tetragonal Mg3 S4 Sr1 in P4/mmm, #123 was studied in mBEEF, where its volume of the unit cell (8 atoms) equals 164.4 Å³.